Task: estimate the r2SCAN+rVV10 result for InRhI6 (space group C2).
Answer: formation energy relative to the convex hull 3 meV per atom, crystal binding energy relative to isolated atoms 2.63 eV per atom, theoretical density 5.65 g cm⁻³ and formation energy E_f calculated with spin–orbit coupling (SOC) -0.471 eV per atom